Q: What does LAK give for WN (C2/m) (remark: doubtful: it includes the strain energy of another functional's geometry)?
A: The relative energy vs. the P63mc polymorph is 0.38 meV/atom.